DFT (r2SCAN) gives orthorhombic lanthanum aluminum oxide La2Al4O9 [Pbam, orthorhombic] a cell volume per atom of 12.1 Å³ per atom.
DFT (r2SCAN) gives tetragonal intermetallic FeIr8 [I4/mmm, tetragonal] a calculated density of 20.98 g/cm³, an energy relative to competing phases of 38 meV atom⁻¹, a cohesion energy of 6.88 eV atom⁻¹ and a DOS(EF) of 0.87 per eV per atom.
r2SCAN+U gives monoclinic sodium nickel manganese oxide Na2NiMnO4 [P2/m, monoclinic] an average electron effective mass of 1.50 m_e.
DFT (r2SCAN) predicts that orthorhombic intermetallic Hf4Co3Cu [Pmm2, orthorhombic] has an EFG Vzz (Cu) of 5.61 ×10²¹ V/m², an asymmetry parameter η of the Cu EFG tensor of 0.45, a magnitude of e²qQ/h at the Cu site of 29.8 MHz and a highest nuclear quadrupole resonance frequency of copper of 15.4 MHz.
r2SCAN+rVV10 gives monoclinic C12H13NO3S [P21, monoclinic] a nearest-neighbour bond length d(H–N) of 1.02 Å, a nearest-neighbour bond length d(C–H) of 1.08 Å, a nearest-neighbour bond length d(C–O) of 1.21 Å, a shortest C–C bond length of 1.38 Å and a nearest-neighbour bond length d(C–S) of 1.77 Å.
HSE06 + SOC gives monoclinic AgAuSe3Te [P21/m, monoclinic] a thermopower S (undoped, best-conducting direction, 300 K) of -337 μV K⁻¹, a thermopower S (undoped, best-conducting direction, 600 K) of -196 μV K⁻¹, a thermopower S (undoped, best-conducting direction, 900 K) of -161 μV K⁻¹, a 300 K undoped thermopower along the axis of second-highest σ of 379 μV K⁻¹, a 600 K undoped thermopower along the axis of second-highest σ of 224 μV K⁻¹ and a 900 K undoped thermopower along the axis of second-highest σ of 148 μV K⁻¹.
hybrid DFT (HSE06) predicts that the oxygen self-interstitial in a-Ti–O (33.3 at.% Ti and 66.7 at.% O) (site-averaged, electron reservoir at the VBM and atomic reservoir of O2 molecules) (remark: this method failed its lab check; a learned potential made the glass) has an E_f (q = +1) of -0.63 eV, an E_f (q = 0) of 1.14 eV, an E_f (q = -1) of 3.88 eV and an E_f (q = -2) of 5.57 eV.
HSE06 + SOC predicts that positive charge carriers (holes) in triclinic zinc orthoborate [P-1, triclinic] has an absolute Seebeck coefficient S(T = 300 K) at doping level N = 1e+18 cm⁻³ of 693 μV K⁻¹, an absolute Seebeck coefficient S(T = 300 K) at doping level N = 1e+19 cm⁻³ of 495 μV K⁻¹, an absolute Seebeck coefficient S(T = 300 K) at doping level N = 1e+20 cm⁻³ of 297 μV K⁻¹ and an absolute Seebeck coefficient S(T = 300 K) at doping level N = 1e+21 cm⁻³ of 101 μV K⁻¹.
hybrid DFT (HSE06) predicts that a (102) slab of tetragonal barium zirconium oxide Ba4Zr3O10 [I4/mmm, tetragonal] (top layer ZrO2, then BaO, BaO, ZrO2 and BaO, from the bulk band edges) has a valence band maximum below the vacuum level of 5.31 eV.
DFT (r2SCAN) gives orthorhombic scandium iridium silicide ScIr2Si [Cmcm, orthorhombic] a bare intraband plasma frequency ħω_p of 3.98 eV, a smallest principal Drude plasma energy ħω_p of 2.81 eV, a lowest plasmon energy of 20.30 eV, a fraction of incident sunlight absorbed by an opaque specimen of 43 %, a luminous transmittance of a 10 nm thick film of 24 % and an energy width ΔE of the hyperbolic window of 0.00 eV.
r2SCAN+rVV10 predicts that triclinic C15H12N6OPbS2 [P-1, triclinic] has a nearest-neighbour bond length d(N–H) of 1.04 Å, a nearest-neighbour bond length d(C–H) of 1.08 Å, a nearest-neighbour bond length d(C–N) of 1.18 Å, a nearest-neighbour bond length d(C–O) of 1.24 Å, a shortest C–C bond length of 1.39 Å and a nearest-neighbour bond length d(C–S) of 1.62 Å.
r2SCAN+U predicts that tetragonal Cs2F5NiOTl [I4mm, tetragonal] has a total magnetic moment per atom of 0.00 Bohr magnetons per atom.
r2SCAN+rVV10 gives monoclinic lanthanum nitride La6N5 [C2/m, monoclinic] a total magnetic moment per atom of 0.10 Bohr magnetons per atom.
r2SCAN+rVV10 predicts that P42/mnm TaO2(100) on Pmc21 AlGaN2(100) [wurtzite (11-20)] (remark: this method failed a lab check: work of separation) has a work of separation of 3.03 J/m2.
r2SCANh predicts that triclinic mercury titanium oxide HgTi2O5 [P-1, triclinic] has a total magnetic moment per atom of 0.00 Bohr magnetons per atom.
DFT (PBEsol) gives rhombohedral Al2AsP [R3m, rhombohedral] (biaxial ε∥ = +2.25%, (0001) plane) a strain energy of 11.26 meV atom⁻¹ and a mean biaxial stress (tension positive) of 3.618 GPa.
DFT (r2SCAN) gives rhombohedral Sc2SeTe3Tl2 [R-3m, rhombohedral] a shear elastic modulus of 23 GPa and a Young's modulus of elasticity of 58 GPa.
DFT (r2SCAN) gives Gd2S3-type scandium(III) oxide (300 K) a third- to second-order force ratio F3/F2 in percent at classical thermal displacements of 12, a percentage share of four-phonon interactions in the scattering of heat-conducting phonons of 17 and a 100 × κC/(κP + κC) of 21.
r2SCAN+rVV10 predicts that P63/mmc Os(10-10) on P4/nbm BaAl2Te4(100) has a shortest distance across the interface of 2.49 Å and an interface dipole potential step ΔV of 0.718 eV.
DFT (r2SCAN) gives triclinic potassium silver titanium fluoride K24Ag7TiF48 [P-1, triclinic] a calculated band gap Eg of 0.26 eV.
DFT (r2SCAN) gives tetragonal lithium calcium hafnium fluoride Li2CaHfF8 [I-4, tetragonal] an energy spacing of the two uppermost valence bands of 0.00 eV.
r2SCAN+rVV10 gives tetragonal C8H8Cl2CoN4 [I4122, tetragonal] a nearest-neighbour bond length d(C–H) of 1.08 Å, a nearest-neighbour bond length d(C–N) of 1.33 Å, a nearest-neighbour bond length d(Co–N) of 2.16 Å and a nearest-neighbour bond length d(Co–Cl) of 2.40 Å.
hybrid DFT (HSE06) predicts that a random alloy of Hf0.1Ti0.9S3 [P21/m] has a calculated band gap Eg of 1.15 eV.
r2SCAN+DMFT at 600 K with a fixed double counting gives hexagonal intermetallic LiRhSn [P63/mmc, hexagonal] a percentage of magnetic-ion-derived states at the poorer edge of the DMFT gap Eg, reported as 0 if Eg is zero or set by a wide band of 0.00 %.
DFT (PBEsol) predicts that kyanite (Al2O5Si) (uniaxial [100] strain of -0.8%) has a calculated direct band gap of 5.694 eV. Measurements on unstrained Al2O5Si (kyanite, P-1) find a band gap of 9.4 eV (300 K, normal-incidence specular reflectance).
r2SCAN+rVV10 shifted to the HSE06 gap gives monoclinic lithium cadmium indium selenide LiCdInSe3 [Cm, monoclinic] a refractive index extrapolated to infinite wavelength of 2.39, a clamped-ion dielectric permittivity ε(∞) of 5.71, a n(589 nm) of 2.66, a long-wavelength refractive-index anisotropy of 0.032, a birefringence at a wavelength of 589 nm of 0.043 and an absorption threshold for vertical transitions at α = 1 μm⁻¹ of 2.16 eV.
r2SCAN shifted to the HSE06 gap gives monoclinic BLiO8S2 [Pc, monoclinic] a refractive index extrapolated to infinite wavelength of 1.52, a clamped-ion dielectric permittivity ε(∞) of 2.31, a n(589 nm) of 1.53, a long-wavelength refractive-index anisotropy of 0.006, a birefringence at a wavelength of 589 nm of 0.006 and an Abbe number (νd) of 88.
r2SCAN+U predicts that monoclinic calcium lanthanum molybdenum oxide Ca2LaMoO6 [P21/c, monoclinic] has an occupation n_5d per La atom of 1.2, an occupied La 5d band centre relative to the VBM of -4.05 eV, an occupation n_4f per La atom of 0.3, an occupied La 4f band centre relative to the VBM of -2.95 eV, an occupation n_4d per Mo atom of 3.5 and an occupied Mo 4d band centre relative to the VBM of -4.92 eV.
DFT (r2SCAN) gives monoclinic bismuth indium molybdenum oxide Bi3InMo2O12 [C2/c, monoclinic] an average Bader volume per Bi atom of 17.8 Å³, an average Bader volume per In atom of 12.4 Å³, an average Bader volume per Mo atom of 10.1 Å³ and an average Bader volume per O atom of 14.3 Å³.
DFT (PBEsol) predicts that GaB3N3P [Amm2] has a ΔEf of -0.40 eV atom⁻¹.
DFT (r2SCAN) predicts that Ba5YO6 [C2/m] has an EFG Vzz (Y) of 1.81 ×10²¹ V/m² and an asymmetry parameter η of the Y EFG tensor of 0.31.
DFT (r2SCAN) predicts that orthorhombic gadolinium palladium silicide GdPd2Si [Pnma, orthorhombic] has a local magnetic moment on Gd of 7.08 μB.